Simulation summary

crystal; symmetry; theory; remark; result
TlBe₂CrF₈; No. 148; HSE06 hybrid DFT; -; maximum absolute site-projected moment within Cr spheres 2.44 μB
Co₃Mn₃Sn₂O₁₆; No. 8; HSE06 hybrid DFT; -; "maximum absolute site-projected moment within Mn spheres 2.64 μB; maximum absolute site-projected moment within Co spheres 0.98 μB; maximum absolute site-projected moment within O spheres 0.11 μB"
thulium nickelate perovskite; No. 14; HSE06 hybrid DFT; 4f moments left out; maximum absolute site-projected moment within Ni spheres 1.57 μB
In₅S₈; No. 216; HSE06 hybrid DFT; -; maximum absolute site-projected moment within S spheres 0.19 μB
Ca₂MoO₄; No. 61; HSE06 hybrid DFT; -; maximum absolute site-projected moment within Mo spheres 1.02 μB
ZnCr₂TiO₆; No. 146; HSE06 hybrid DFT; -; maximum absolute site-projected moment within Cr spheres 2.49 μB
Ce₅Sm₃N₈; No. 166; HSE06 hybrid DFT; 4f moments left out; maximum absolute site-projected moment within Ce spheres 0.86 μB
K₂MnBr₂F₂; No. 139; HSE06 hybrid DFT; -; maximum absolute site-projected moment within Mn spheres 4.32 μB
U2Pu3O10; C2/m; HSE06 hybrid DFT; -; "maximum absolute site-projected moment within Pu spheres 3.72 μB; maximum absolute site-projected moment within U spheres 1.65 μB"
SrCaFe(PO4)2; P-1; HSE06 hybrid DFT; -; maximum absolute site-projected moment within Fe spheres 3.39 μB
K3AgMg2F9; C2/m; HSE06 hybrid DFT; -; maximum absolute site-projected moment within Ag spheres 0.64 μB
LaCuFeO₄(O₂); No. 1; HSE06 hybrid DFT; -; "maximum absolute site-projected moment within Fe spheres 3.82 μB; maximum absolute site-projected moment within O spheres 0.33 μB"
Ag₂Cu(NO₃)₄; No. 2; HSE06 hybrid DFT; -; maximum absolute site-projected moment within Cu spheres 0.75 μB
Mg₂VF₆; No. 136; HSE06 hybrid DFT; -; maximum absolute site-projected moment within V spheres 2.28 μB
BaAg2BiF8; Pmn21; HSE06 hybrid DFT; -; maximum absolute site-projected moment within Ag spheres 0.54 μB
Sr3Co2WO9; C2/m; HSE06 hybrid DFT; -; "maximum absolute site-projected moment within Co spheres 3.02 μB; maximum absolute site-projected moment within O spheres 0.14 μB"
KMnW₂O₈; No. 12; HSE06 hybrid DFT; -; maximum absolute site-projected moment within Mn spheres 3.30 μB
Sr₂CuO₂ICl; No. 107; HSE06 hybrid DFT; -; maximum absolute site-projected moment within Cu spheres 0.67 μB
ThPaV₂O₈; No. 82; HSE06 hybrid DFT; -; maximum absolute site-projected moment within V spheres 1.48 μB
InRuI₆; No. 5; HSE06 hybrid DFT; -; maximum absolute site-projected moment within Ru spheres 0.81 μB
PbCdNiF6; P-31c; HSE06 hybrid DFT; -; maximum absolute site-projected moment within Ni spheres 1.76 μB
Sr₂La₂CoW₂O₁₂; No. 166; HSE06 hybrid DFT; -; maximum absolute site-projected moment within Co spheres 2.60 μB
TlMnPuCl₆; No. 163; HSE06 hybrid DFT; -; "maximum absolute site-projected moment within Pu spheres 4.71 μB; maximum absolute site-projected moment within Mn spheres 4.50 μB"
Rb₃Zn₂CoF₉; No. 164; HSE06 hybrid DFT; -; maximum absolute site-projected moment within Co spheres 2.67 μB